DFT results

At the r2SCAN with spin-orbit coupling in second variation level, Fe4C [I4/mmm] shows an orbital magnetic moment of the most magnetic atom (r2SCAN) of 0.050 Bohr magnetons.